- ordered Mg0.5Zn0.5Te0.5Se0.5 (P3m1), interstitial H atom: r2SCAN, against HSE06's band edges E_C − E_D 1.45 eV, E_A − E_V 0.80 eV, deepest defect transition level, from the nearer of the VBM and CBM 0.80 eV, E_f(H_i⁺, E_F = E_VBM) 1.24 eV
- 8H-SiC (P63mc), B on the C site: r2SCAN, against HSE06's band edges E_C − E_D 2.28 eV, deepest defect transition level, from the nearer of the VBM and CBM 0.90 eV, E_A − E_V 0.90 eV, defect capture barrier E_b (classical) 1.55 eV, acceptor PL peak energy 1.43 eV
- chalcopyrite AgInS2, Pd on the Ag site: r2SCAN, against HSE06's band edges E_C − E_D 1.01 eV, deepest defect transition level, from the nearer of the VBM and CBM 0.45 eV, defect capture barrier E_b (classical) 0.97 eV, acceptor PL peak energy 0.83 eV
- ordered Sn0.75Ge0.25O2 (Immm), interstitial O: r2SCAN, against HSE06's band edges E_C − E_D 2.07 eV, deepest defect transition level, from the nearer of the VBM and CBM 0.80 eV